r²SCAN + SOC predicts that p-type transport in Cr2O8Zr [#164] has a S at carrier concentration 1e+18 cm⁻³ and T = 900 K of 882 μV/K, a S at carrier concentration 1e+19 cm⁻³ and T = 900 K of 684 μV/K, a S at carrier concentration 1e+20 cm⁻³ and T = 900 K of 485 μV/K and a S at carrier concentration 1e+21 cm⁻³ and T = 900 K of 287 μV/K.
HSE06 + SOC gives p-type transport in ScF3 (scandium fluoride) [#221] a S at carrier concentration 1e+18 cm⁻³ and T = 900 K of 910 μV/K, a S at carrier concentration 1e+19 cm⁻³ and T = 900 K of 712 μV/K, a S at carrier concentration 1e+20 cm⁻³ and T = 900 K of 513 μV/K and a S at carrier concentration 1e+21 cm⁻³ and T = 900 K of 315 μV/K.
r²SCAN + SOC predicts that electrons in InP5 [Pmc21] (remark: The undoped crystal's own electrons and holes change the coefficient by 10 μV/K or more up to 10¹⁸ per cm³ at 600 K and up to 10¹⁹ at 900 K, and the second set's often at heavier doping and lower temperature too. Those values hang on the gap, and on giving electrons and holes the same relaxation time. r2SCAN usually makes a gap too narrow. HSE06 gives these bands a gap of 0.90 eV) has a S at carrier concentration 1e+18 cm⁻³ and T = 900 K of -81 μV/K, a S at carrier concentration 1e+19 cm⁻³ and T = 900 K of -373 μV/K, a S at carrier concentration 1e+20 cm⁻³ and T = 900 K of -275 μV/K and a S at carrier concentration 1e+21 cm⁻³ and T = 900 K of -128 μV/K.
HSE06 + SOC predicts that conduction electrons in PdO2 (palladium dioxide) [#58] has a S at carrier concentration 1e+18 cm⁻³ and T = 900 K of -794 μV/K, a S at carrier concentration 1e+19 cm⁻³ and T = 900 K of -605 μV/K, a S at carrier concentration 1e+20 cm⁻³ and T = 900 K of -408 μV/K and a S at carrier concentration 1e+21 cm⁻³ and T = 900 K of -217 μV/K.
r²SCAN + SOC predicts that p-type transport in AlBiO3 [#160] has a S at carrier concentration 1e+18 cm⁻³ and T = 900 K of 787 μV/K, a S at carrier concentration 1e+19 cm⁻³ and T = 900 K of 590 μV/K, a S at carrier concentration 1e+20 cm⁻³ and T = 900 K of 397 μV/K and a S at carrier concentration 1e+21 cm⁻³ and T = 900 K of 236 μV/K.
r²SCAN + SOC gives p-type transport in BBa2FN2 [#62] a S at carrier concentration 1e+18 cm⁻³ and T = 900 K of 782 μV/K, a S at carrier concentration 1e+19 cm⁻³ and T = 900 K of 584 μV/K, a S at carrier concentration 1e+20 cm⁻³ and T = 900 K of 386 μV/K and a S at carrier concentration 1e+21 cm⁻³ and T = 900 K of 197 μV/K.
HSE06 + SOC gives electrons in Bi3InTa4O16 [P1] a S at carrier concentration 1e+18 cm⁻³ and T = 900 K of -733 μV/K, a S at carrier concentration 1e+19 cm⁻³ and T = 900 K of -535 μV/K, a S at carrier concentration 1e+20 cm⁻³ and T = 900 K of -336 μV/K and a S at carrier concentration 1e+21 cm⁻³ and T = 900 K of -139 μV/K.
r²SCAN + SOC gives electrons in Ba3In2O6 [I4/mmm] a S at carrier concentration 1e+18 cm⁻³ and T = 900 K of -534 μV/K, a S at carrier concentration 1e+19 cm⁻³ and T = 900 K of -338 μV/K and a S at carrier concentration 1e+20 cm⁻³ and T = 900 K of -157 μV/K.